Computed values

At the DFT-r2SCAN level, alpha-Na2S2 [P-62m] shows an E_hull of 0.0 meV per atom, an atomization energy per atom of 3.02 eV per atom and a mass per unit volume of 2.05 g/cc. In experiments on it, the density is 2.01 g/cm³ (α, Na2O2 type).

According to DFT-r2SCAN, the (103) surface of Ruddlesden–Popper Ru2Sr3O7 [I4/mmm, no. 139] (top layer half a plane of O, then Sr) has a displacement of surface oxygen atoms away from the middle of the slab of -0.21 Å.

According to DFT-r2SCAN, Cu6GeWS8 [P63mc, no. 186] (at 300 K) has an intragrain lattice thermal conductivity along a for a grain size of 100 nm of 2.5 W m⁻¹ K⁻¹, a lattice thermal conductivity along the b axis within a single 100 nm grain of 2.5 W m⁻¹ K⁻¹ and a lattice thermal conductivity along the c axis within a single 100 nm grain of 2.1 W m⁻¹ K⁻¹.

According to DFT-HSE06, Eu2Zn2GeSn [P-6m2] (remark: doubtful: it relaxed to a cell whose proportions differ from the given one's by over 8%) has an enthalpy of formation of -0.6 eV per atom.